Formula; Space group; Case; Theory; Remark; Result
Ti8N; Fm-3m; -; r2SCAN; -; calculated electronic band gap 0.00 eV
CoPtZrSi2; F222; -; PET-OMat-S (machine-learned potential); -; K0 175 GPa
Li3Y2PuS6; C2/m; -; r2SCAN; -; "EFG tensor eigenvalue Vzz for Y 1.16 ×10²¹ V/m²; EFG asymmetry parameter η at the Y site 0.07"
SrEuCu2S2F2; P4mm; -; r2SCAN; -; "valence-band separation Ev1 − Ev2 within the VBM spin channel 0.00 eV; energy spacing ΔE between the α- and β-spin valence-band tops 1.55 eV"
Ba2Bi2O5; P21/c; Bi vacancy defect (Vac_Bi); HSE06; -; "trap level Et − Ev (0/-) 1.22 eV; trap depth Ec − Et (0/-) 1.78 eV; trap level Et − Ev (-/3-) 1.31 eV; trap depth Ec − Et (-/3-) 1.69 eV"
SrZn2Si2; P4/nmm; -; r2SCAN; -; "C_abs/V of a small sphere in water (400–700 nm) 9.2 μm²/μm³; C_abs/V of a small sphere in water (700–1350 nm) 7.2 μm²/μm³"
zirconium(IV) sulfide; P63mc; Zr-site Tb (Tb_Zr); r2SCAN+rVV10 with HSE06 band edges; 4f levels left out; "trap level Et − Ev (0/-) 0.03 eV; trap depth Ec − Et (0/-) 1.76 eV"
BaNiMo2O8; R-3; absolute temperature 300 K; r2SCAN+U; -; "median free path ℓ of the phonons that carry heat 7.5 nm; median heat-carrier speed 2.1 km s⁻¹; median relaxation time of heat-carrying phonons 3.5 ps"
RbRhUSe3; Cmcm; -; r2SCAN+rVV10; -; "EFG tensor eigenvalue Vzz for Rb 3.30 ×10²¹ V/m²; EFG asymmetry parameter η at the Rb site 0.33; Rb quadrupolar coupling magnitude 10.7 MHz; max. NQR freq. (Rb) 5.43 MHz; EFG tensor eigenvalue Vzz for Rh -10.3 ×10²¹ V/m²; EFG asymmetry parameter η at the Rh site 0.62"
In2Ga2S3Se3; C2; (100) surface, 19.0 Å film; mBEEF; -; surface IP 6.23 eV
NbMoNi6; Pmm2; -; r2SCAN; -; "Mo quadrupolar coupling magnitude 1.55 MHz; max. NQR freq. (Mo) 0.424 MHz"
Hf2NbS3Te3; P3m1; Te-site Bi (Bi_Te) (site 2 of 3), 1 of 12 replaced; LDA; doubtful: it includes the strain energy of another functional's geometry; substitutional energy 1.04 eV
PtCoO2/α-Ga2O3(0001) Schottky contact; -; -; r2SCAN; -; areal energy density of the interface 0.16 J/m²
C12H8FeMoN2O4; P21/m; -; r2SCAN+rVV10; -; avg. spin mag. moment per Fe (own + induced) 4 μ_B
NaRhZrO4; Imma; Zr-site Nb (Nb_Zr); r2SCAN with HSE06 band edges; -; "trap level Et − Ev (+/0) 1.91 eV; trap depth Ec − Et (+/0) 1.17 eV; trap level Et − Ev (0/-) 2.10 eV; trap depth Ec − Et (0/-) 0.98 eV"
Al2ZrS5; P-3m1; -; r2SCAN+rVV10; -; "ρ 3.02 g/cm3; energy relative to competing phases 33 meV/atom; E_coh per atom 5.03 eV/atom; density of states at the Fermi level 0.11 per eV per atom"
TiFe3; Cmcm; -; r2SCAN; -; "interband imaginary permittivity ε″ at 3 eV 21; interband imaginary permittivity ε″ at 5 eV 7.6"
Tl2InCl3; Cmcm; -; r2SCAN+rVV10; -; "electron occupation of the 6s subshell per thallium atom 1.9; Tl 6s-band center vs. VBM (occupied states) -3.75 eV; electron occupation of the 6p subshell per thallium atom 0.8; electron occupation of the 5s subshell per indium atom 1.8; In 5s-band center vs. VBM (occupied states) -2.16 eV; electron occupation of the 5p subshell per indium atom 0.9"
CoTeS; P3m1; -; r2SCAN+rVV10; -; "modulus of rigidity (G) 22.8 GPa; modulus of elasticity in tension 60.4 GPa; Poisson ratio 0.32; ρ 6.47 g/cm3; bulk modulus (K) 46.4 GPa; Ranganathan–Ostoja-Starzewski anisotropy index 3.0"
Y4Si3S12; R3c; -; r2SCAN shifted to the HSE06 gap; -; "direct absorption edge (α = 1 μm⁻¹) 3.40 eV; calculated absorption onset relative to the band gap 0.33 eV; direct absorption edge (α = 10 μm⁻¹) 3.97 eV; direct-transition absorption coefficient α(589 nm) 0.00 per μm; theoretical maximum power conversion efficiency of a 0.5 μm thick solar cell from direct absorption 1.6 %"
Y5Rh4Ge10; P4/mbm; -; r2SCAN; -; DOS at EF 0.35 per eV per atom
Cs2LiGaF6; P-3m1; -; r2SCAN; -; "r.m.s. amplitude of thermal vibration of Cs along the c-axis at T = 298 K 0.178 Å; root-mean-square displacement of cesium perpendicular to the c axis at 298 K 0.135 Å; r.m.s. amplitude of thermal vibration of Li along the c-axis at T = 298 K 0.118 Å; root-mean-square displacement of lithium perpendicular to the c axis at 298 K 0.166 Å; r.m.s. amplitude of thermal vibration of Ga along the c-axis at T = 298 K 0.103 Å; root-mean-square displacement of gallium perpendicular to the c axis at 298 K 0.118 Å"
Rh5CuZn6; Immm; -; r2SCAN; -; "shortest Rh–Zn bond length 2.53 Å; shortest Cu–Zn bond length 2.59 Å"
Pt3IrO8; P63mc; -; r2SCAN; -; "antiferromagnetic ordering temperature 53 K; molecular-field ordering temperature 68 K; Curie–Weiss temperature -25 K; energy width of the spin-wave spectrum 41 meV; maximum magnon velocity 16 km s⁻¹"
Zn3BeS4; I-42m; holes; r2SCAN + spin-orbit coupling; -; "max. power factor/τ (T = 300 K) 18 ×10¹⁰ W/(m K² s); max. power factor/τ (T = 600 K) 50 ×10¹⁰ W/(m K² s); max. power factor/τ (T = 900 K) 86 ×10¹⁰ W/(m K² s)"
ScPt4Au; F-43m; -; r2SCAN+rVV10; -; V/N 16.9 Å³/atom
monoclinic ScAl3N4(010) [wurtzite (11-20)]/orthorhombic ZnGeN2(010); -; -; r2SCAN+rVV10 with HSE06 band edges; -; "valence band offset Ev(ScAl3N4) − Ev(ZnGeN2) -0.72 eV; conduction band offset Ec(ScAl3N4) − Ec(ZnGeN2) 1.05 eV"
Ce3RuSn6; Cmcm; -; r2SCAN; -; "EFG tensor eigenvalue Vzz for Ru 4.73 ×10²¹ V/m²; EFG asymmetry parameter η at the Ru site 0.23; Ru quadrupolar coupling magnitude 52.7 MHz; max. NQR freq. (Ru) 15.6 MHz"
Ge5Te4S; Imm2; -; r2SCAN+rVV10; "has imaginary modes; without LO-TO splitting"; maximum zone-center phonon frequency (no LO-TO splitting) 226 cm⁻¹
KZnPO4; Pna21; electrons; r2SCAN + spin-orbit coupling; -; "Seebeck coefficient (1e+18 cm⁻³ doping, 600 K) -494 μV K⁻¹; Seebeck coefficient (1e+19 cm⁻³ doping, 600 K) -298 μV K⁻¹; Seebeck coefficient (1e+20 cm⁻³ doping, 600 K) -124 μV K⁻¹"
InS; C2/m; -; r2SCAN+rVV10 shifted to the HSE06 gap; -; "refractive index approximately perpendicular to (001) at a wavelength of 589 nm 3.03; n (E ∥ b, λ = 589 nm) 3.05; n(589 nm) at 5° from the a axis 3.75"
ThCu2Si2; I4/mmm; -; PBEsol + spin-orbit coupling; -; "Eliashberg coupling constant λ 0.25; relative contribution of the three lowest phonon branches to λ 36 %; superconducting transition temperature 0.00 K; superconducting Tc from anisotropic theory 0.00 K; phonon-enhanced Sommerfeld coefficient 3.9 mJ/(K² mol of formula units); total density of states at EF (spin up + spin down) 0.27 per eV per atom"